Simulation summary

1. Cs2 F6 Rb1 Rh1 (space group R-3, #148): LDA conventional cell volume (hexagonal axes) 544.2 Å³, number of atoms in the cell 30, volume per atom 18.14 Å³
2. Ca1 Sn1 Te2 (space group P4/nmm, #129): r²SCAN+rVV10 cell volume V (8 atoms) 256.3 Å³